C9H10BF4NO2 (P-1) was studied in hybrid DFT (HSE06), where its calculated E<sub>g</sub> (direct) equals 3.73 eV and its calculated E<sub>g</sub> (with SOC) equals 3.65 eV. Within hybrid DFT (HSE06), Sr<sub>4</sub>TiRuO<sub>8</sub> (strontium titanium ruthenium oxide) (No. 65) is found to have a calculated E<sub>g</sub> (direct) of 1.64 eV. Within r²SCAN+rVV10, KNaNpCl<sub>6</sub> (potassium sodium neptunium chloride) (No. 163) is found to have a calculated E<sub>g</sub> (direct) of 1.88 eV and a calculated E<sub>g</sub> (with SOC) of 1.63 eV. double perovskite Ba<sub>2</sub>ZnWO<sub>6</sub> was studied in DFT (r2SCAN), where its calculated E<sub>g</sub> (direct) equals 3.54 eV and its calculated E<sub>g</sub> (with SOC) equals 3.35 eV. Ca<sub>2</sub>CeZrAs<sub>4</sub> (calcium cerium zirconium arsenide) (No. 10) was studied in hybrid DFT (HSE06), where its calculated E<sub>g</sub> (direct) equals 0.30 eV, its calculated E<sub>g</sub> (with SOC) equals 0.25 eV and its calculated lowest direct bandgap including spin-orbit interaction equals 0.25 eV. Within hybrid DFT (HSE06), GdHBr<sub>2</sub> (No. 194) is found to have a calculated E<sub>g</sub> (direct) of 4.60 eV. Within hybrid DFT (HSE06), (NH<sub>4</sub>)<sub>4</sub>KMgZn<sub>6</sub>In<sub>2</sub>F<sub>21</sub> (No. 1) is found to have a calculated E<sub>g</sub> (direct) of 4.65 eV and a calculated E<sub>g</sub> (with SOC) of 4.56 eV. Sb2SeBr4 (P1) was studied in hybrid DFT (HSE06), where its calculated E<sub>g</sub> (direct) equals 2.92 eV and its calculated E<sub>g</sub> (with SOC) equals 2.56 eV.